Simulation summary

We ran HSEsol on MoSi2-type Al2Os and found that its total magnetic moment per atom is 0.00 Bohr magnetons per atom.

When Co5PtCu [I4mm] (+0.75% shear strain between [110] and [001]) is calculated with HSE12 (remark: doubtful: the cells may be in different spin or electronic states, so their differences needn't come from the stated change), the total magnetic moment per atom is 1.44 Bohr magnetons per atom.

When BiAgEu [No. 186] is calculated with r²SCAN, the total magnetic moment per atom is 2.33 Bohr magnetons per atom.

When β-SrCN2 [R-3m] is calculated with HSEsol, the total magnetic moment per atom is 0.00 Bohr magnetons per atom.

When PtNi3N [No. 221] is calculated with r²SCAN, the total magnetic moment per atom is 0.31 Bohr magnetons per atom.

When MnZrSi [No. 62] is calculated with r²SCAN, the total magnetic moment per atom is 0.00 Bohr magnetons per atom.

When VYKCl6 [No. 163] is calculated with r²SCAN+U+rVV10, the total magnetic moment per atom is 0.33 Bohr magnetons per atom.

We ran GGA-PBEsol on a (001)-oriented surface of CrP4 [No. 15] (slab thickness = 10.6 Å) and found that its total magnetic moment per atom is 0.11 Bohr magnetons per atom.